Computed values

When Al2 Br8 Ni1 in C2/c is calculated with r2SCAN+U+rVV10 shifted to the HSE06 gap, the refractive index n (λ → ∞) is 1.86, the clamped-ion dielectric permittivity ε(∞) is 3.44, the real refractive index (589 nm) is 1.90, the optical birefringence (λ → ∞) is 0.044, the Δn(589 nm) is 0.053 and the Abbe number (ν_d) is 25. When C₁₄H₃₀N₈O₄Pt in P1̄ is calculated with r2SCAN+rVV10 shifted to the HSE06 gap, the refractive index n (λ → ∞) is 1.79, the clamped-ion dielectric permittivity ε(∞) is 3.21, the real refractive index (589 nm) is 1.85, the optical birefringence (λ → ∞) is 0.407, the Δn(589 nm) is 0.510 and the Abbe number (ν_d) is 15. We ran r2SCAN shifted to the HSE06 gap on Ba1 O5 Pr2 Zn1 in I4/mcm and found that its refractive index n (λ → ∞) is 2.04, its clamped-ion dielectric permittivity ε(∞) is 4.15, its real refractive index (589 nm) is 2.08, its optical birefringence (λ → ∞) is 0.018, its Δn(589 nm) is 0.020 and its Abbe number (ν_d) is 37. We ran r2SCAN+U shifted to the HSE06 gap on Co1 F6 Zn1 in R3̄ and found that its refractive index n (λ → ∞) is 1.84, its clamped-ion dielectric permittivity ε(∞) is 3.40, its real refractive index (589 nm) is 1.92, its optical birefringence (λ → ∞) is 0.021, its Δn(589 nm) is 0.028 and its Abbe number (ν_d) is 13. When Cl2 Cu2 Te1 in P1̄ is calculated with r2SCAN+rVV10 shifted to the HSE06 gap, the refractive index n (λ → ∞) is 4.64, the clamped-ion dielectric permittivity ε(∞) is 21.5, the optical birefringence (λ → ∞) is 4.110, the Δn(589 nm) is 0.926, the direct absorption onset at α = 1 μm⁻¹ is 0.56 eV and the calculated absorption onset relative to the band gap is 0.12 eV. When La2 Mn2 O7 in Fd3̄m is calculated with r2SCAN+U shifted to the HSE06 gap, the refractive index n (λ → ∞) is 2.51, the clamped-ion dielectric permittivity ε(∞) is 6.32, the real refractive index (589 nm) is 2.88, the direct absorption onset at α = 1 μm⁻¹ is 2.14 eV, the calculated absorption onset relative to the band gap is 0.09 eV and the direct absorption onset at α = 10 μm⁻¹ is 2.59 eV. When Cu2 S3 Sr2 in C2/m is calculated with r2SCAN shifted to the HSE06 gap, the refractive index n (λ → ∞) is 2.47, the clamped-ion dielectric permittivity ε(∞) is 6.12, the real refractive index (589 nm) is 2.67, the optical birefringence (λ → ∞) is 0.084, the Δn(589 nm) is 0.116 and the direct absorption onset at α = 1 μm⁻¹ is 2.54 eV. When Ac1 I1 N2 Pu1 in P2₁/m is calculated with r2SCAN+rVV10 shifted to the HSE06 gap, the refractive index n (λ → ∞) is 2.50, the clamped-ion dielectric permittivity ε(∞) is 6.27, the real refractive index (589 nm) is 2.66, the optical birefringence (λ → ∞) is 0.304, the Δn(589 nm) is 0.473 and the direct absorption onset at α = 1 μm⁻¹ is 1.88 eV. When HfP2S7 in Fddd is calculated with r2SCAN+rVV10 shifted to the HSE06 gap, the refractive index n (λ → ∞) is 2.39, the clamped-ion dielectric permittivity ε(∞) is 5.74, the real refractive index (589 nm) is 2.53, the optical birefringence (λ → ∞) is 0.200, the Δn(589 nm) is 0.251 and the Abbe number (ν_d) is 12. We ran r2SCAN+U shifted to the HSE06 gap on Cr2 O14 P4 Sr1 in P1̄ and found that its refractive index n (λ → ∞) is 1.70, its clamped-ion dielectric permittivity ε(∞) is 2.89, its real refractive index (589 nm) is 1.72, its optical birefringence (λ → ∞) is 0.024, its Δn(589 nm) is 0.028 and its Abbe number (ν_d) is 54. When Ge7 Si9 in P1 is calculated with r2SCAN shifted to the HSE06 gap, the refractive index n (λ → ∞) is 3.50, the clamped-ion dielectric permittivity ε(∞) is 12.3, the real refractive index (589 nm) is 4.13, the optical birefringence (λ → ∞) is 0.009, the Δn(589 nm) is 0.020 and the direct absorption onset at α = 1 μm⁻¹ is 2.25 eV. When rubidium tetrachlorogallate (RbGaCl₄) in Pnma is calculated with r2SCAN+rVV10 shifted to the HSE06 gap, the refractive index n (λ → ∞) is 1.64, the clamped-ion dielectric permittivity ε(∞) is 2.70, the real refractive index (589 nm) is 1.66, the optical birefringence (λ → ∞) is 0.012, the Δn(589 nm) is 0.012 and the Abbe number (ν_d) is 47. When Ca1 Cl6 Rb1 Ti1 in C2/c is calculated with r2SCAN+U+rVV10 shifted to the HSE06 gap, the refractive index n (λ → ∞) is 1.66, the clamped-ion dielectric permittivity ε(∞) is 2.77, the real refractive index (589 nm) is 1.69, the optical birefringence (λ → ∞) is 0.024, the Δn(589 nm) is 0.028 and the Abbe number (ν_d) is 30. We ran r2SCAN shifted to the HSE06 gap on NaNbAs2O7 in P1 and found that its refractive index n (λ → ∞) is 1.89, its clamped-ion dielectric permittivity ε(∞) is 3.59, its real refractive index (589 nm) is 1.94, its optical birefringence (λ → ∞) is 0.136, its Δn(589 nm) is 0.160 and its Abbe number (ν_d) is 28. When Cs3 F6 Hg1 in P2₁/c is calculated with r2SCAN shifted to the HSE06 gap, the refractive index n (λ → ∞) is 1.64, the clamped-ion dielectric permittivity ε(∞) is 2.69, the real refractive index (589 nm) is 1.84, the optical birefringence (λ → ∞) is 0.064, the Δn(589 nm) is 0.079 and the direct absorption onset at α = 1 μm⁻¹ is 1.53 eV. We ran r2SCAN shifted to the HSE06 gap on H1 P1 Sr1 Zn1 in P4/nmm and found that its refractive index n (λ → ∞) is 2.69, its clamped-ion dielectric permittivity ε(∞) is 7.25, its real refractive index (589 nm) is 2.93, its optical birefringence (λ → ∞) is 0.095, its Δn(589 nm) is 0.115 and its direct absorption onset at α = 1 μm⁻¹ is 2.89 eV.